Computed values

- CsTmZnSe3 (Cmcm), Zn vacancy: r2SCAN+rVV10 with HSE06 band edges (remark: further charges may be stable) ZPL position for electron capture by a center of charge -1 1.97 eV, lattice reorganization energy λ (e⁻ capture, initial q = -1) 0.60 eV, mean phonon energy ħω for electron capture at q = -1 15 meV, lower bound to the Huang-Rhys S factor for electron capture at a centre in charge state -1 39.8, classical barrier for electron capture by multiphonon emission at a center of charge -1 0.79 eV, photoluminescence peak energy for radiative recombination of a conduction-band electron with the defect in charge state -1 1.38 eV
- ordered Sn0.5Ge0.4Si0.1 (Imm2), at 6 GPa: PBEsol cell volume per atom 26 A^3/atom